a dielectric-dependent hybrid+SOC run on PbHfO₃–La₀.₅Bi₀.₅Al₀.₂₅Lu₀.₇₅O₃ heterointerface on PbHfO₃(001) (remark: this method failed a lab check: barrier for electrons) finished: ΔEc (La₀.₅Bi₀.₅Al₀.₂₅Lu₀.₇₅O₃ relative to PbHfO₃) = 0.645 eV